Task: estimate the PBEsol, with independent particles result for YZnSn [No. 194] (gap: HSE06, wavelength: 365, period: 100, width: 30, height: 150).
Answer: optical constant n of the film at a wavelength of 365 nm 2.94 and k_film(365 nm) 2.97